First-principles data

CaCrTeO6 in P-31c by DFT-r2SCAN → magnetic moment 0.0 μ_B/atom